monolayer CdI2 stacked on monolayer PtS2; r2SCAN+rVV10 with HSE06 band edges (remark: this method failed a lab check: barrier for holes); valence-band offset (PtS2 minus CdI2): -0.184 eV
monolayer HfNBr stacked on monolayer SnS; r2SCAN+rVV10 with HSE06 band edges (remark: this method failed a lab check: barrier for holes); valence-band offset (SnS minus HfNBr): 1.95 eV
CdI2 on MgPSe3; r2SCAN+rVV10 with HSE06 band edges (remark: this method failed a lab check: barrier for holes); valence-band offset (MgPSe3 minus CdI2): 0.0727 eV
GaSe on GaTe; r2SCAN+rVV10 with HSE06 band edges (remark: this method failed a lab check: barrier for holes); valence-band offset (GaTe minus GaSe): 0.712 eV